Calculated properties

| crystal | theory | result |
|---|---|---|
| film of cobalt(0001) (P63/mmc) on SrAgP(0001) (P63/mmc) | r2SCAN+rVV10 | shortest distance across the interface 2.23 Å; interfacial dipole 0.465 eV |
| P-62m TaN(10-11) on P42/nmc ZrO2(100) | r2SCAN+rVV10 | shortest distance across the interface 2.03 Å; interfacial dipole 1.33 eV |
| Cmcm ZrSi(010) on R-3m KSmS2(10-14) | r2SCAN+rVV10 | shortest distance across the interface 2.33 Å; interfacial dipole 1.21 eV |
| film of Ti5Se4(100) (I4/m) on magnesium tantalate (101) (P42/mnm) | r2SCAN+rVV10 | shortest distance across the interface 1.97 Å; interfacial dipole -0.44 eV |
| Fd-3m MgAl2O4(100) on I-42d MgGeAs2(100) | r2SCAN+rVV10 | shortest distance across the interface 1.90 Å |
| film of HfW2(100) (Fd-3m) on barium carbonate (101) (Pnma) | r2SCAN+rVV10 | shortest distance across the interface 2.12 Å; interfacial dipole 1.44 eV |
| film of lead(100) (Fm-3m) on germanium dioxide (10-11) (P3121) | r2SCAN+rVV10 | shortest distance across the interface 2.28 Å; interfacial dipole -1.48 eV |
| film of magnesium oxide (100) (Fm-3m) on carbon(110) (Fd-3m), fit 4 | r2SCAN+rVV10 | shortest distance across the interface 2.74 Å |